Crystal  Space group  Method  Heat capacity at constant pressure at 300 K by PBEsol [J/(mol K)]
Sr2La2Sb3  No. 43  PBEsol, quasi-harmonic to first order, at constant pressure, with the electrons' part, if any  177.8